Computed values

r²SCAN+rVV10 predicts that InSb2S4I (space group C2/m) has a unit-cell volume (16 atoms) of 407.5 Å³ and a volume per atom of 25.47 Å³.
GGA-PBEsol predicts that BiBr<sub>6</sub>InRb<sub>2</sub> (space group Fm-3m) has a unit cell volume (40 atoms) of 1567 Å³.
PBE+D3(BJ) predicts that LaSe<sub>4</sub>V (space group P2/m) has a unit-cell volume of 146.1 Å³, a number of formula units Z of 1 and a volume per atom of 24.35 Å³.
r²SCAN+rVV10 predicts that monoclinic O<sub>3</sub>SiZn pyroxene has a cell volume V of 435.2 Å³ and a number of atoms in the cell of 40.